r2SCAN gives monoclinic SrIn4 [C2/m] a unit cell volume of 569.2 Å³ and a number of formula units Z of 4.

PBEsol gives trigonal VCr7N8 [P3m1] a cell volume V of 126.9 Å³, a number of formula units Z of 1 and a volume per atom of 7.931 Å³.

LAK predicts that CoCu [R-3m] has a unit-cell volume (hexagonal axes, Z = 3) of 72.03 Å³.

r2SCAN gives tetragonal Nb5Mo4Mn [P4/mmm] a cell volume V of 164.6 Å³ and a number of formula units Z of 1.

vdW-DF3-opt2 gives monoclinic Er2CuCl7 [C2] a cell volume of 563.2 Å³ and a number of atoms in the cell of 20.

PBEsol gives orthorhombic Pb5SSe2Te2 [Immm] a cell volume (20 atoms) of 597.1 Å³.

MACE-MPA-0 (machine-learned potential) gives rhombohedral YScAl2O6 [R32] a conventional cell volume (hexagonal axes, Z = 3) of 300.9 Å³.

r2SCAN predicts that orthorhombic MgPdZn2 [Pmmn] has a unit-cell volume of 119.3 Å³ and a number of atoms in the cell of 8.